Calculated properties

cubic RuIrGa₂ [Fm3̄m] / r2SCAN / Fermi-level density of states g(EF) in the presence of SOC: 0.26 per eV per atom
cubic Ca₃AlO (210) surface [Pm3̄m] / r2SCAN / surface energy per unit area: 0.93 J/m²